First-principles data

When amorphous Zn$_{0.61}$Sn$_{0.39}$O$_{1.39}$ is calculated with r2SCAN+rVV10 (remark: a learned potential made the glass; this method failed its lab check; its conductivities tend to be low), the harmonic (Allen-Feldman) thermal conductivity at 600 K is 0.915 W m-1 K-1.
When Y3Mg2Ru (Cmmm) is calculated with DFT (r2SCAN), the average Bader charge of Y is 1.25 e, the average Bader charge of Mg is -0.30 e and the average Bader charge of Ru is -3.14 e.
We ran hybrid DFT (HSE06) on the neutral boron interstitial in Ca$_{3}$Pd$_{2}$ (P4/mbm) (calculated in a cell of 30 atoms) and found that its average DOS within approximately ±0.4 eV of the Fermi level is 0.402 states/eV per atom.
When a defect pair of the fluorine interstitial and a silicon atom occupying a gallium lattice site in wurtzite GaN (P6$_{3}$mc) is calculated with hybrid DFT (HSE06) (remark: shallow levels aren't counted), the lowest stable q is 0 e.